{"compound": "LaPd7", "space_group": "Fm-3m, No. 225", "method": "r2SCAN", "remark": "metallic, and in good metals electrons carry most of the heat", "Pugh ratio (K/G)": 3.74, "longitudinal sound velocity [km/s]": 4.22, "speed of sound (transverse waves) [km/s]": 1.88, "v_m [km/s]": 2.12, "θ_Debye [K]": 247, "minimum lattice thermal conductivity [W/m·K]": 0.68}
{"compound": "Ta5Ru3", "space_group": "Cmmm, No. 65", "method": "PBEsol", "formation energy from the elements [eV per atom]": -0.30}
{"compound": "V2WAl", "space_group": "Ama2, No. 40", "method": "r2SCAN", "ρ_calc [g/cc]": 9.11}
{"compound": "CaSnF6", "space_group": "R-3, No. 148", "method": "r2SCAN", "static k value": 4.7}
{"compound": "CoFeF6", "space_group": "P-1", "method": "r2SCAN+U", "effective electron mass at 20° to the b* axis [m0]": 11, "effective mass of electrons at an angle of 20° to the crystallographic a axis [m0]": 26}
{"compound": "In5N4P", "space_group": "R3m", "system": "-1.5% uniaxial strain along [0001]", "method": "HSE06", "D(E) averaged from about 0.2 eV below to about 0.2 eV above E_F [states/eV per atom]": 0.059, "strain energy E_s [meV/atom]": 2.280, "uniaxial stress σ (positive in tension) [GPa]": -2.803}
{"compound": "tantalum hemicarbide", "space_group": "Pnnm, No. 58", "system": "(100) surface plane, terminated by half a plane of C over 2 Ta", "method": "r2SCAN", "out-of-plane displacement of outer carbon atoms (positive away from the slab centre) [Å]": -0.28}
{"compound": "ScZrCo2", "space_group": "P4/mmm, No. 123", "method": "r2SCAN", "absorption cross section per particle volume (C_abs/V) for a small sphere immersed in water, 400 to 700 nm [μm²/μm³]": 10, "absorption cross section per particle volume (C_abs/V) for a small sphere immersed in water, 700 to 1350 nm [μm²/μm³]": 7.5}
{"compound": "Pb2MnSnBr8", "space_group": "P2/m", "method": "r2SCAN+U+rVV10", "principal EFG component V_zz at the Pb site [×10²¹ V/m²]": 4.27, "EFG asymmetry parameter η at the Pb site": 0.70, "principal EFG component V_zz at the Mn site [×10²¹ V/m²]": -0.58, "EFG asymmetry parameter η at the Mn site": 0.99, "magnitude of e²qQ/h at the Mn site [MHz]": 4.66, "frequency of the uppermost Mn NQR line [MHz]": 1.24}
{"compound": "Rb2CeI4Br2", "space_group": "C2/m, No. 12", "method": "r2SCAN+rVV10", "mean net atomic charge of Rb from Bader analysis [e]": 0.86, "mean net atomic charge of Ce from Bader analysis [e]": 1.91, "mean net atomic charge of I from Bader analysis [e]": -0.59, "mean net atomic charge of Br from Bader analysis [e]": -0.63}
{"compound": "RbK3Na2As2", "space_group": "P3m1, No. 156", "method": "r2SCAN-L", "computed direct band gap [eV]": 0.403}
{"compound": "In3Ga5Se4S4", "space_group": "Pm, No. 6", "system": "isolated sheet, layer count 2", "method": "HSE06+D3(BJ)", "remark": "doubtful", "CBM depth below vacuum [eV]": 3.87}